Calculated properties

| formula | space group | system | functional | electron effective mass [electron masses] |
|---|---|---|---|---|
| cubic tin disulfide | Fd-3m | at a pressure of 1 GPa | r²SCAN | 0.41 |
| Ag3InP2O8 | C2/m | +3% biaxial strain in the (001) plane | r²SCAN | 0.42 |
| tetragonal Sr3Pb2O7 | I4/mmm | - | GGA-PBEsol | 0.29 |
| trigonal BaHf(PO4)2 | P-3m1 | - | r²SCAN | 0.80 |
| feldspar-type SrGa2Si2O8 | - | - | r²SCAN | 0.47 |
| hexagonal CsTbS2 | P63/mmc | - | r²SCAN, without spin-orbit coupling, over all directions | 0.51 |
| trigonal Cs3As5O9 | P31m | - | r²SCAN | 0.64 |
| monoclinic Cs2TeS4 | C2/m | - | r²SCAN+rVV10 | 0.69 |
| orthorhombic RbAuPuSe3 | Cmcm | - | r²SCAN+rVV10 | 8.80 |
| trigonal CsMgInCl6 | P312 | - | r²SCAN+rVV10 | 0.97 |
| monoclinic Cs2Cu2CdBr6 | C2/m | - | r²SCAN+rVV10 | 0.25 |
| tetragonal Rb2WI6 | I4/m | - | r²SCAN+U+rVV10 | 2.60 |
| rhombohedral HfNb3O6 | R-3 | - | r²SCAN | 5.40 |
| tetragonal Ga4P2AsSb | I-4 | - | GGA-PBEsol | 0.06 |
| Mn(CO3)(SO4) | P21/m | - | r²SCAN+U+rVV10 | 0.96 |
| rhombohedral Sr3ScRhO6 | R-3c | - | r²SCAN | 6.00 |
| K2ZnSnBr6 | R3 | - | r²SCAN+rVV10 | 0.68 |
| monoclinic NaWO2(PO4) | P21/c | - | r²SCAN | 8.20 |
| orthorhombic Cs2PdS2 | Immm | using the Cs2PdSe2 cell parameters | r²SCAN | 1.30 |
| rhombohedral magnesium metasilicate | R3c | - | TPSS | 0.40 |
| K3RbZnAs2 | R3m | - | GGA-PBEsol | 0.23 |
| tetragonal RbNdTe4 | P4/nbm | - | r²SCAN+rVV10 | 0.53 |
| tetragonal NaCuC2 | P4/mmm | - | HISS | 0.39 |
| Cs2ZnF4 | I4/mmm | - | r²SCAN | 0.47 |